1. HfZrSSe3 (Pm): PBE+D3(BJ) (remark: doubtful: the gap is so narrow that the bands may be inverted) CBM effective mass 0.43 m0
2. α-germanium telluride (R3m), under biaxial strain of +2% in the (0001) plane, other dimensions fixed: revPBE CBM effective mass 0.28 m0
3. cubic AlSb (aluminum antimonide) (F-43m), +2.25% axial strain along [111] at fixed cross-section: PBE+D3(BJ) (remark: doubtful) CBM effective mass 0.16 m0 [measured: unstrained AlSb (F-43m): electron mass 0.3 m_e (mean value)]
4. MgAl2SiO6 (P-3m1), +3% biaxial strain in the (0001) plane, other dimensions held: PBE+D3(BJ) CBM effective mass 0.44 m0
5. tetragonal ZrSiO4 (zirconium silicate) (I41/amd): DFT-PBEsol (remark: doubtful) CBM effective mass 7.58 m0
6. cubic ordered Ge2.5Si0.5N4 (F-43m): DFT (LDA) CBM effective mass 0.37 m0
7. rhombohedral ZnSiN2 (zinc silicon nitride) (R3m): revPBE+D3(BJ) CBM effective mass 0.24 m0
8. BN (F-43m), +1% biaxial strain in the (111) plane, other dimensions held: DFT-PBE CBM effective mass 0.39 m0
9. KZnAs (P-6m2): DFT-PBEsol CBM effective mass 0.05 m0
10. HgZn3TeSe3 (Cm): revPBE CBM effective mass 0.06 m0
11. trigonal Mg4Sb2O9 (P-3c1): DFT-r2SCAN CBM effective mass 0.39 m0
12. trigonal ScAgSe2 (P-3m1), biaxially strained by -0.75% in the (0001) plane: AM05 CBM effective mass 0.38 m0
13. cubic BAs (F-43m): PBE+D3(BJ) CBM effective mass 0.29 m0
14. tetragonal RbN3 (rubidium azide) (P4/mmm), at 8 GPa: DFT (LDA) CBM effective mass 0.55 m0
15. K3Sb (P63/mmc): GLLB-SC CBM effective mass 0.25 m0
16. cubic lead magnesium tungstate: TASK CBM effective mass 1.08 m0